Calculated properties

Compound  Symmetry  System  Method  Remark  Result
monoclinic YInS$_{3}$  P2$_{1}$/m  -  r2SCAN, harmonic  -  one-dimensional root-mean-square displacement of indium at 298 K from r2SCAN 0.1248 angstrom
tetragonal CuAlBr$_{4}$  P$\bar{4}$2c  oxygen substitutional on bromine  r2SCAN+rVV10 with HSE06 band edges  -  N$_{unpaired}$ (q = +1) 0.00; N$_{unpaired}$ (q = 0) 1; N$_{unpaired}$ (q = -1) 0.00
monoclinic Cs$_{3}$NpBr$_{6}$  P2$_{1}$/c  -  r2SCAN+U  -  mean net atomic charge of Cs from Bader analysis 0.86 e; mean net atomic charge of Np from Bader analysis 2.00 e; mean net atomic charge of Br from Bader analysis -0.77 e
monoclinic Na$_{3}$Cd$_{2}$AuO$_{6}$  C2/m  -  DFT-r2SCAN  -  valence-band hole effective mass at an angle of 12° to the reciprocal axis a* 1.7 m₀; m* of holes at 12° from the c-axis 2.6 m₀; m*$_{h}$,b 2.9 m₀
InWO4  Cmmm  -  r2SCAN+U  -  stiffness coefficient c$_{11}$ 459 GPa; stiffness coefficient c$_{12}$ 52.9 GPa; stiffness coefficient c$_{13}$ 160 GPa; stiffness coefficient c$_{22}$ 339 GPa; stiffness coefficient c$_{23}$ 157 GPa; stiffness coefficient c$_{33}$ 440 GPa
tetragonal Ca$_{2}$NbIr$_{4}$Ge$_{3}$  P$\bar{4}$m2  -  DFT-r2SCAN  -  volume per atom 18.4 Å³ per atom
Sr17Ge6N14  P-1  -  DFT-r2SCAN  -  per-atom electron population of the occupied Ge(4s) states 1.2; germanium 4s band centre (filled states only, valence band top at zero) -8.20 eV; per-atom electron population of the occupied Ge(4p) states 2.3; germanium 4p band centre (filled states only, valence band top at zero) -1.84 eV; per-atom electron population of the occupied N(2p) states 4.6; nitrogen 2p band centre (filled states only, valence band top at zero) -2.53 eV
monoclinic InGa$_{2}$N$_{3}$  Cc  -  DFT-r2SCAN  signs depend on the cell's orientation  r23 Pockels coefficient 0.44 pm/V; r42 Pockels coefficient 0.43 pm/V; r31 Pockels coefficient -0.06 pm/V; r53 Pockels coefficient 0.02 pm/V
NaCaDyF6  P3  -  DFT-r2SCAN  -  m$_{n}$* parallel to the (001) plane 0.57 m₀; m$_{e}$*[001] 0.62 m₀
V6RuCo  Pm-3  -  DFT-PBEsol  -  wavenumber of the lowest-lying optical phonon at the Brillouin zone centre (negative if imaginary) 169.2 cm-1; electron-phonon coupling constant λ 0.400; electronic mean free path ℓ at 300 K 3.529 nm
monoclinic SrFeTeO$_{6}$  C2  -  DFT-HSE06  -  calculated bandgap energy 2.05 eV
Y(NO3)3  P21/c  holes  r2SCAN + SOC  The holes are so heavy that they may hop rather than move in bands, which the calculation assumes  Seebeck coefficient (1e+18 cm⁻³ doping, 900 K) 830 uV/K; Seebeck coefficient (1e+19 cm⁻³ doping, 900 K) 631 uV/K; Seebeck coefficient (1e+20 cm⁻³ doping, 900 K) 433 uV/K; Seebeck coefficient (1e+21 cm⁻³ doping, 900 K) 233 uV/K
tetragonal CoNi$_{6}$Zn  P4/mmm  -  DFT-r2SCAN  -  width of the hyperbolic region 0.00 eV; average interband contribution to Im(ε) in the 800–2500 nm range 59
hexagonal YbCu$_{5}$  P6/mmm  -  DFT-r2SCAN  -  lightness (L*) 84; CIE 1976 a* coordinate 2; yellowness (b*) 7; CIELAB chroma 7
KPdO6Br  P312  -  DFT-r2SCAN  doubtful  CBM effective mass 2.30 m₀
orthorhombic Ba$_{2}$Co(SeO$_{3}$)$_{2}$Cl$_{2}$  Pnnm  -  r2SCAN+U and HSE06  -  high-frequency dielectric constant 3.28; vibrational part of the static dielectric constant 6.19; optical index n 1.81; optical birefringence 0.078; normal-incidence reflectivity from ε$_{∞}$ 0.083; electronic polarisability 23.9 Å³ per formula unit
monoclinic Zn$_{5}$NiO$_{6}$  C2/m  -  DFT-PBEsol  -  heat of formation -1.22 eV per atom
triclinic CaSn$_{2}$S$_{5}$  P$\bar{1}$  -  DFT-HSE06  -  calculated minimum vertical gap between the valence and conduction bands 1.75 eV; calculated electronic band gap E$_{g}$ with SOC included 1.73 eV; calculated spin-orbit-corrected direct band-gap energy 1.75 eV
CaV0.125Sn0.875O3  Pnma  random alloy  r2SCAN+U  -  heat of formation -2.62 eV per atom
monoclinic La$_{6}$Ru$_{2}$In  C2/m  -  DFT-r2SCAN  -  volume per atom 29.5 Å³ per atom
orthorhombic KCuZrSe$_{3}$  Cmcm  selenium-site vacancy, site 8f at 0 0.38 0.55  r2SCAN with HSE06 band edges  further charges may be stable  N$_{unpaired}$ (q = +2) 0.00; N$_{unpaired}$ (q = +1) 1
orthorhombic NbCoB$_{3}$  Cmcm  -  DFT-r2SCAN  -  4d-projected local density of states at the Fermi level per eV per niobium atom 0.44; 3d-projected local density of states at the Fermi level per eV per cobalt atom 0.63; 2p-projected local density of states at the Fermi level per eV per boron atom 0.071
rhombohedral KNaSrCaBr$_{6}$  R3  -  DFT-PBEsol  -  heat of formation -2.04 eV per atom
In2Al3Sb5  R3m  -  DFT-PBEsol  -  calculated bandgap energy 0.55 eV